First-principles data

| formula | space group | system | functional | Seebeck coefficient at 900 K and a carrier concentration of 1e+18 cm⁻³ [μV/K] | Seebeck coefficient at 900 K and a carrier concentration of 1e+19 cm⁻³ [μV/K] | Seebeck coefficient at 900 K and a carrier concentration of 1e+20 cm⁻³ [μV/K] | Seebeck coefficient at 900 K and a carrier concentration of 1e+21 cm⁻³ [μV/K] |
|---|---|---|---|---|---|---|---|
| CsCl-type AgLi | Pm-3m, No. 221 | electron transport | HSE06 + SOC | -8 | -8 | -8 | -8 |